Simulation summary

compound; symmetry; theory; remark; result
BaTeSe; Imm2; HSE06 + spin-orbit coupling; -; "intrinsic charge-carrier density (n_i, 300 K) 9.8e+20 per cm³; intrinsic charge-carrier density (n_i, 600 K) 9.8e+20 per cm³; intrinsic charge-carrier density (n_i, 900 K) 9.8e+20 per cm³"
Sn₃SeS₃; P2₁/m; HSE06 + spin-orbit coupling; -; "intrinsic charge-carrier density (n_i, 300 K) 2e+17 per cm³; intrinsic charge-carrier density (n_i, 600 K) 4.2e+18 per cm³; intrinsic charge-carrier density (n_i, 900 K) 1.8e+19 per cm³"
Li₃SmBi₂; P-3m1; HSE06 hybrid DFT; -; "intrinsic charge-carrier density (n_i, 300 K) 1e+19 per cm³; intrinsic charge-carrier density (n_i, 600 K) 2.6e+19 per cm³; intrinsic charge-carrier density (n_i, 900 K) 5e+19 per cm³"
SrCu4As2; R-3m; r²SCAN + spin-orbit coupling; The undoped crystal's own electrons and holes change the coefficient by 10 μV/K or more up to 10²¹ per cm³ at 300 K, up to 10²¹ at 600 K and up to 10²¹ at 900 K, and the second set's often at heavier doping and lower temperature too. Those values, of which some even have their sign reversed, hang on the overlap, and on giving electrons and holes the same relaxation time. r2SCAN can close a real gap. HSE06 gives these bands no gap; "intrinsic charge-carrier density (n_i, 300 K) 1.3e+21 per cm³; intrinsic charge-carrier density (n_i, 600 K) 1.4e+21 per cm³; intrinsic charge-carrier density (n_i, 900 K) 1.5e+21 per cm³"
Ca2AgTaO6; P21/m; HSE06 + spin-orbit coupling; -; intrinsic charge-carrier density (n_i, 900 K) 1.7e+16 per cm³
Cu₂SiTe₂Se; Cmc2₁; r²SCAN + spin-orbit coupling; The undoped crystal's own electrons and holes change the coefficient by 10 μV/K or more up to 10¹⁹ per cm³ at 600 K and up to 10²⁰ at 900 K, and the second set's often at heavier doping and lower temperature too. Those values, of which some even have their sign reversed, hang on the gap, and on giving electrons and holes the same relaxation time. r2SCAN usually makes a gap too narrow. HSE06 gives these bands a gap of 0.94 eV; "intrinsic charge-carrier density (n_i, 300 K) 3.3e+15 per cm³; intrinsic charge-carrier density (n_i, 600 K) 1.2e+18 per cm³; intrinsic charge-carrier density (n_i, 900 K) 1.3e+19 per cm³"
Ag₂GaAlSe₄; I-4; r²SCAN + spin-orbit coupling; -; intrinsic charge-carrier density (n_i, 900 K) 1.2e+16 per cm³
SbAsTeSe₂; R3m; r²SCAN + spin-orbit coupling; The undoped crystal's own electrons and holes change the coefficient by 10 μV/K or more up to 10¹⁹ per cm³ at 600 K and up to 10²⁰ at 900 K, and the second set's often at heavier doping and lower temperature too. Those values hang on the gap, and on giving electrons and holes the same relaxation time. r2SCAN usually makes a gap too narrow. HSE06 gives these bands a gap of 0.32 eV; "intrinsic charge-carrier density (n_i, 300 K) 6.5e+16 per cm³; intrinsic charge-carrier density (n_i, 600 K) 1.7e+18 per cm³; intrinsic charge-carrier density (n_i, 900 K) 1e+19 per cm³"
CsCl-type RuSi; Pm-3m; r²SCAN + spin-orbit coupling; The undoped crystal's own electrons and holes change the coefficient by 10 μV/K or more up to 10²⁰ per cm³ at 300 K, up to 10²¹ at 600 K and up to 10²¹ at 900 K, and the second set's often at heavier doping and lower temperature too. Those values, of which some even have their sign reversed, hang on the overlap, and on giving electrons and holes the same relaxation time. HSE06 gives these bands no gap; "intrinsic charge-carrier density (n_i, 300 K) 1.5e+21 per cm³; intrinsic charge-carrier density (n_i, 600 K) 1.6e+21 per cm³; intrinsic charge-carrier density (n_i, 900 K) 1.6e+21 per cm³"
La₆CrO₁₂; R-3; r²SCAN + spin-orbit coupling; "The undoped crystal's own electrons and holes change the coefficient by 10 μV/K or more up to 10¹⁹ per cm³ at 900 K, and the second set's often at heavier doping and lower temperature too. Those values hang on the gap, and on giving electrons and holes the same relaxation time. r2SCAN usually makes a gap too narrow. HSE06 gives these bands a gap of 2.03 eV; The holes are so heavy that they may hop rather than move in bands, which the calculation assumes"; "intrinsic charge-carrier density (n_i, 600 K) 5.9e+16 per cm³; intrinsic charge-carrier density (n_i, 900 K) 3.9e+18 per cm³"
ErPdP; Pnma; r²SCAN + spin-orbit coupling; The undoped crystal's own electrons and holes change the coefficient by 10 μV/K or more up to 10¹⁹ per cm³ at 300 K, up to 10²⁰ at 600 K and up to 10²⁰ at 900 K, and the second set's often at heavier doping and lower temperature too. Those values, of which some even have their sign reversed, hang on the overlap, and on giving electrons and holes the same relaxation time. r2SCAN can close a real gap. In the DFT code and without spin-orbit coupling, HSE06 gives these bands no gap; "intrinsic charge-carrier density (n_i, 300 K) 1.2e+19 per cm³; intrinsic charge-carrier density (n_i, 600 K) 4.6e+19 per cm³; intrinsic charge-carrier density (n_i, 900 K) 9.5e+19 per cm³"
ordered Ba₀.₅Sr₁.₅Sn; Pmc2₁; r²SCAN + spin-orbit coupling; The undoped crystal's own electrons and holes change the coefficient by 10 μV/K or more up to 10¹⁹ per cm³ at 600 K and up to 10²⁰ at 900 K, and the second set's often at heavier doping and lower temperature too. Those values, of which some even have their sign reversed, hang on the gap, and on giving electrons and holes the same relaxation time. r2SCAN usually makes a gap too narrow; "intrinsic charge-carrier density (n_i, 300 K) 2.1e+15 per cm³; intrinsic charge-carrier density (n_i, 600 K) 5.5e+17 per cm³; intrinsic charge-carrier density (n_i, 900 K) 5.9e+18 per cm³"
Sr6SbP3; P21/m; r²SCAN + spin-orbit coupling; The undoped crystal's own electrons and holes change the coefficient by 10 μV/K or more up to 10¹⁸ per cm³ at 900 K, and the second set's often at heavier doping and lower temperature too. Those values hang on the gap, and on giving electrons and holes the same relaxation time. r2SCAN usually makes a gap too narrow. HSE06 gives these bands a gap of 1.28 eV; "intrinsic charge-carrier density (n_i, 600 K) 2.6e+15 per cm³; intrinsic charge-carrier density (n_i, 900 K) 2.1e+17 per cm³"
Ca₄SbPO; I4mm; r²SCAN + spin-orbit coupling; -; intrinsic charge-carrier density (n_i, 900 K) 7.4e+15 per cm³